Fe5SiB2 in #140 by r2SCAN -> mean Bader charge on iron atoms 0.34 e, mean Bader charge on silicon atoms -0.34 e, mean Bader charge on boron atoms -0.68 e
Ag4MgCa in #191 by r2SCAN -> mean Bader charge on calcium atoms 1.42 e, mean Bader charge on magnesium atoms 1.50 e, mean Bader charge on silver atoms -0.73 e
Au2Pd2Sr5 in #64 by r2SCAN -> mean Bader charge on strontium atoms 1.29 e, mean Bader charge on palladium atoms -1.64 e, mean Bader charge on gold atoms -1.59 e
HoTiGe in P4/nmm by r2SCAN -> mean Bader charge on holmium atoms 1.41 e, mean Bader charge on titanium atoms 0.76 e, mean Bader charge on germanium atoms -2.17 e
CuNi9V2 in #123 by r2SCAN -> mean Bader charge on vanadium atoms 1.16 e, mean Bader charge on nickel atoms -0.26 e, mean Bader charge on copper atoms 0.02 e
Zn6MgCa2 in #164 by r2SCAN -> mean Bader charge on calcium atoms 1.34 e, mean Bader charge on magnesium atoms 1.27 e, mean Bader charge on zinc atoms -0.66 e
Co-åkermanite (CoCa2Si2O7) by r2SCAN+U -> mean Bader charge on calcium atoms 1.66 e, mean Bader charge on cobalt atoms 1.38 e, mean Bader charge on silicon atoms 3.30 e, mean Bader charge on oxygen atoms -1.61 e
Tb(IO3)3 in P21/c by r2SCAN -> mean Bader charge on terbium atoms 2.32 e, mean Bader charge on iodine atoms 2.73 e, mean Bader charge on oxygen atoms -1.17 e